{"compound": "Pd3FeZn2", "space_group": "P4/mmm, tetragonal", "method": "PBEsol", "remark": "other calculations of this phase find no net moment", "magnetic moment per formula unit [μB]": 3.36}
{"compound": "NiPd8Pt2", "space_group": "C2/m, monoclinic", "method": "r²SCAN", "magnetic moment per formula unit [μB]": 4.31}
{"compound": "Y2CoNi", "space_group": "P21/m, monoclinic", "method": "r²SCAN", "magnetic moment per formula unit [μB]": 0.00}
{"compound": "CoZn", "space_group": "Pmmn, orthorhombic", "method": "SCAN+rVV10", "remark": "doubtful: it relaxed to a cell whose proportions differ from the given one's by over 8%; another spin order may be lower", "magnetic moment per formula unit [μB]": 1.40}
{"compound": "iridium tetrafluoride", "space_group": "Fdd2, orthorhombic", "method": "HSE06", "magnetic moment per formula unit [μB]": 1.0}
{"compound": "RuIr2Co", "space_group": "Cm", "method": "HSE06", "remark": "another spin order may be lower", "magnetic moment per formula unit [μB]": 3.19}
{"compound": "Fe2CoNi", "space_group": "P4/mmm", "method": "PBEsol", "magnetic moment per formula unit [μB]": 8.04}
{"compound": "Ti3SiN", "space_group": "Cmcm", "method": "r²SCAN", "magnetic moment per formula unit [μB]": 0.00}
{"compound": "PtNi3", "space_group": "R-3m", "method": "SOGGA11", "magnetic moment per formula unit [μB]": 2.37}
{"compound": "Ti2Co2Pt", "space_group": "Cmcm", "method": "r²SCAN", "magnetic moment per formula unit [μB]": 0.00}
{"compound": "EuNiGe", "space_group": "P21/c, monoclinic", "method": "PBE+U", "magnetic moment per formula unit [μB]": 7.03}
{"compound": "La2FeGe2", "space_group": "C2/m, monoclinic", "method": "r²SCAN", "magnetic moment per formula unit [μB]": 0.00}
{"compound": "Li4Fe5Ti2O12", "space_group": "P21", "method": "r²SCAN+U", "magnetic moment per formula unit [μB]": 0.00}
{"compound": "CaFeO2", "space_group": "I41/amd, tetragonal", "method": "r²SCAN+U", "magnetic moment per formula unit [μB]": 0.00}
{"compound": "Sr2MnFe3As4", "space_group": "P42/mcm, tetragonal", "method": "r²SCAN", "magnetic moment per formula unit [μB]": 0.00}
{"compound": "NdRu2P2", "space_group": "I4/mmm, tetragonal", "method": "r²SCAN", "remark": "4f moments left out", "magnetic moment per formula unit [μB]": 0.00}
{"compound": "Mg2RhH6", "space_group": "Fm-3m", "method": "r²SCAN", "magnetic moment per formula unit [μB]": 0.00}
{"compound": "BaCo4InO7", "space_group": "F-43m, cubic", "method": "PBEsol", "remark": "other calculations of this phase find no net moment", "magnetic moment per formula unit [μB]": 13.00}
{"compound": "Cu2MgSiS4", "space_group": "I-42m", "method": "HSE06+D3", "magnetic moment per formula unit [μB]": 0.00}
{"compound": "HgSn3SbP", "space_group": "P21/m, monoclinic", "method": "r²SCAN", "magnetic moment per formula unit [μB]": 0.00}
{"compound": "TlBa2PbO6", "space_group": "R-3", "method": "r²SCAN", "magnetic moment per formula unit [μB]": 0.00}
{"compound": "TaRuPt4", "space_group": "F-43m, cubic", "method": "r²SCAN", "remark": "another spin order may be lower", "magnetic moment per formula unit [μB]": 1.47}
{"compound": "Co4ZnGa11", "space_group": "P2/m, monoclinic", "method": "r²SCAN", "magnetic moment per formula unit [μB]": 0.00}
{"compound": "rhombohedral BiAlO3", "method": "r²SCAN", "magnetic moment per formula unit [μB]": 0.00}
{"compound": "Al2GeS", "space_group": "I-42d", "method": "r²SCAN", "magnetic moment per formula unit [μB]": 0.00}
{"compound": "germanium ditelluride", "space_group": "I-42d, tetragonal", "method": "r²SCAN+rVV10", "magnetic moment per formula unit [μB]": 0.00}
{"compound": "Nb4C3Sb2", "space_group": "R-3m, rhombohedral", "method": "r²SCAN+rVV10", "magnetic moment per formula unit [μB]": 0.00}
{"compound": "PrPd2Au4", "space_group": "I4/mmm", "method": "r²SCAN", "remark": "4f moments left out", "magnetic moment per formula unit [μB]": 0.00}
{"compound": "Ba2HfO4", "space_group": "I4/mmm", "method": "HSE06", "magnetic moment per formula unit [μB]": 0.00}
{"compound": "NaMoSbO6", "space_group": "P63, hexagonal", "method": "r²SCAN+U", "magnetic moment per formula unit [μB]": 0.00}
{"compound": "Nb7Co", "space_group": "Im-3m", "method": "HISS", "remark": "another spin order may be lower", "magnetic moment per formula unit [μB]": 0.57}
{"compound": "La2MgMoO6", "space_group": "P-1, triclinic", "method": "r²SCAN", "magnetic moment per formula unit [μB]": 0.00}